DFT results

[r2SCAN+rVV10] amorphous Sn65Zn23Si12 oxide (remark: a learned potential made the glass): density = 5.928 g/cm³, Young's modulus = 117.957 GPa, mean coordination of the cations = 5.327, mean bond length = 2.014 Å, formation energy = -1.866 eV/atom
[r2SCAN+rVV10] rhombohedral LaK2CsBr6 (R3, #146): electrons per atom (filled shells, Cs 5p) = 6.0, band centre from the valence band top (filled shells, Cs 5p) = -6.25 eV, electrons per atom (filled shells, K 3p) = 6.0, band centre from the valence band top (filled shells, K 3p) = -11.46 eV, electrons per atom (filled shells, La 5d) = 1.6, electrons per atom (filled shells, La 4f) = 0.2
[r2SCAN+rVV10] RbTlHgCl4 (P21/m): hole mass (along b) = 2.5 m_e, hole mass (at 6° from [101]) = 5.9 m_e, hole mass (at 17° from [10−1]) = 23 m_e
[r2SCAN+U+rVV10] RbHgFe2Cl8 (C2/m): sizes of spin moments (with spin-orbit coupling, Hg) = 0.29 μB, sizes of spin moments (with spin-orbit coupling, Fe) = 3.84 μB, net spin moment (with spin-orbit coupling) = 9.00 μB per formula unit
[hybrid DFT (HSE06)] monoclinic LiTa2 (P21/m, #11), under 15 GPa (remark: without LO-TO splitting): highest zone-center phonon frequency = 529 cm-1
[r2SCAN+rVV10] I4/m Nb5Se4(100) on top of Fm-3m NaCl(100), lattice match 3 (remark: this method failed a lab check: work of separation): work of separation = 0.132 J/m²
[r2SCAN+U] YbCu3Mn4O12 (Im-3): unscreened plasma energy of free electrons = 1.59 eV, sunlight absorbed by an opaque piece = 75 %, daylight through a 10 nm film = 62 %, mean interband ε2 from 800 to 2500 nm = 2.2
[PET-OMat-S (machine-learned potential)] cubic Co6TaTi (Fm-3m, #225): shear modulus (Hill average) = 105.1 GPa, Young's modulus (Hill average) = 270.1 GPa, elastic constant C11 = 285.9 GPa, elastic constant C12 = 171.7 GPa, elastic constant C44 = 157.9 GPa, Poisson's ratio (Hill average) = 0.285
[PET-OMat-S (machine-learned potential)] tetragonal SnVS4 (I-4, #82): volume = 28.4 Å³/atom
[DFT (r2SCAN)] monoclinic Nb2Ti (C2/m, #12) (remark: elastically unstable): elastic constant (C44) = 34.3 GPa, elastic constant (C55) = 28.4 GPa, elastic constant (C66) = -1.0 GPa, elastic constant (C15) = 15.7 GPa, elastic constant (C25) = 3.7 GPa, elastic constant (C35) = -7.1 GPa
[r2SCAN+rVV10] triclinic C18H18FNO (P-1, #2): electron mass (at 9° from [01−1]) = 2.6 m_e, electron mass (at 10° from [011]) = 4.2 m_e, electron mass (at 5° from the normal to the bc plane) = 18 m_e
[r2SCAN shifted to the HSE06 gap+SOC] orthorhombic AlPoCl (Pnnm, #58): theoretical onset above band gap = 0.02 eV, onset of direct absorption at 10 per μm = 3.04 eV, direct absorption at 589 nm = 0.00 per μm, efficiency of an ideal solar cell 0.5 μm thick by direct absorption = 12.8 %